MoPt3 (R-3m) by r²SCAN -> cell volume V (hexagonal axes, Z = 3) 183.4 Å³
Ba2BiNbO6 (R-3) by LDA -> unit-cell volume (hexagonal axes, Z = 3) 458.8 Å³
tetragonal ordered MgS₀.₅Se₀.₅ (P4/mmm) by MACE-MPA-0 (machine-learned potential) -> conventional cell volume 77.26 Å³, number of atoms in the cell 4, volume per atom 19.32 Å³
rhombohedral ordered Na₀.₅Li₀.₅H (R-3m) by r²SCAN -> unit cell volume (hexagonal axes, 12 atoms) 131.9 Å³
monoclinic AgBiCl₆ (silver bismuth chloride) (C2) by vdW-DF3-opt2 -> volume of the unit cell 465.1 Å³, number of atoms in the cell 16
tetragonal RbBiV₂O₆ (rubidium bismuth vanadium oxide) (I-42m) by PET-OMat-S (machine-learned potential) -> volume of the unit cell 243.1 Å³, number of formula units Z 2, volume per atom 12.16 Å³
trigonal MgCd₃O₄ (magnesium cadmium oxide) (P3m1) by MACE-MPA-0 (machine-learned potential) -> cell volume V 126.7 Å³, number of formula units Z 1
trigonal Al₅GaP₃As₃ (P3m1) by PBEsol -> cell volume 258.9 Å³, number of atoms in the cell 12
monoclinic HfSi₂N₄ (P2₁/m) by PBEsol -> cell volume (Z = 2) 171.1 Å³, volume per atom 12.22 Å³
monoclinic NiP₂ (nickel phosphide) (P2₁/c) by PET-OMAD-S (machine-learned potential) -> unit-cell volume 163.5 Å³, number of atoms in the cell 12
chalcopyrite CuGaS2 (I-42d) by HSE12s -> conventional cell volume (Z = 4) 304.4 Å³
tetragonal PdF₂ by PET-OMAD-S (machine-learned potential) -> unit cell volume 80.48 Å³, number of atoms in the cell 6
monoclinic Cs₂KAc₃Te₆ (cesium potassium actinium telluride) (C2/m) by optB88-vdW -> unit cell volume 1067 Å³, number of formula units Z 2
monoclinic intermetallic TiNbMo₂ (P2/m) by PBE -> unit cell volume (Z = 1) 65.80 Å³
orthorhombic LaCuAs₂ (lanthanum copper arsenide) (Fmm2) by r²SCAN -> cell volume V (Z = 8) 670.7 Å³
tetragonal LaBaS₂H (P4/nmm) by PBEsol -> unit cell volume 247.7 Å³, number of formula units Z 2
trigonal Al₂NP (P3m1) by r²SCAN -> conventional cell volume 59.78 Å³, number of atoms in the cell 4, volume per atom 14.94 Å³
orthorhombic AlIn₃P₂As₂ (Amm2) by r2SCAN+D3(BJ) -> cell volume 404.3 Å³, number of formula units Z 2
RuRh3 (P63/mmc) by PBE -> unit cell volume 111.9 Å³, number of atoms in the cell 8
triclinic Lu₂MgCrO₆ (lutetium magnesium chromium oxide) (P-1) by r2SCAN+U -> unit-cell volume (10 atoms) 108.1 Å³, volume per atom 10.81 Å³
monoclinic SrCaAu₂Sb₂ (strontium calcium gold antimonide) (Cm) by LDA -> cell volume 310.1 Å³, number of formula units Z 2
orthorhombic Rh₄B₃ (rhodium boride) (Pnma) by r²SCAN -> unit cell volume 294.3 Å³, number of atoms in the cell 28
trigonal intermetallic Ta₃Cu₂Al₃ (P3m1) by PET-OMat-S (machine-learned potential) -> cell volume V (8 atoms) 134.3 Å³, volume per atom 16.78 Å³
A15 Nb3Si (Pm-3n) by HSE06 -> volume of the conventional unit cell 131.1 Å³, number of formula units Z 2
hexagonal intermetallic TmCo₉In₂ (P6₃/mmc) by PBE -> conventional cell volume (24 atoms) 331.0 Å³, volume per atom 13.79 Å³
Ba3Al2ZrO8 (Cm) by PBEsol -> unit cell volume 371.0 Å³, number of formula units Z 2
Pr3Sm2Ge3 (P63/mcm) by r²SCAN -> cell volume V (Z = 2) 452.2 Å³
orthorhombic Al₂FeCrMg₂O₈ (Imm2) by rigid-ion Morse (force field) (remark: not the ground state) -> volume of the conventional unit cell (Z = 2) 271.2 Å³
tetragonal In₂TaNbO₈ (indium tantalum niobium oxide) (I-4m2) by LDA -> unit cell volume 286.8 Å³, number of formula units Z 2
rhombohedral ordered Ba₀.₅Sr₀.₅TiO₃ (R3m) by PBEsol -> unit cell volume (hexagonal axes) 369.8 Å³, number of atoms in the cell 30
double perovskite ReFeCa₂O₆ by r2SCAN+U -> unit cell volume 233.2 Å³, number of formula units Z 2
orthorhombic Ba₂CuP₂ (barium copper phosphide) (Cmc2₁) by PET-OMAD-S (machine-learned potential) -> volume of the conventional unit cell (Z = 4) 565.5 Å³, volume per atom 28.28 Å³